Simulation summary

Within rVV10, CuAu-ordered AlCuSe<sub>2</sub> is found to have a unit cell volume of 87.50 Å³ and a number of atoms in the cell of 4.
ScMnRhPd (F-43m) was studied in DFT-r2SCAN, where its unit cell volume (16 atoms) equals 252.0 Å³.
Within DFT-r2SCAN, tetragonal Al<sub>2</sub>GeMn<sub>3</sub> (P4/mmm) is found to have a unit cell volume of 84.90 Å³, a number of formula units Z of 1 and a volume per atom of 14.15 Å³.
orthorhombic HfRaS<sub>2</sub>Se (Ima2) was studied in r²SCAN+rVV10, where its unit cell volume (Z = 4) equals 522.8 Å³.